Formula & Space group & Functional & Refractive index for light polarized perpendicular to the c axis & n$_{c}$ \\
\hline
Cd$_{4}$BeTe$_{5}$ & I$\bar{4}$, No. 82 & r2SCAN meta-GGA & 2.728 & 2.742 \\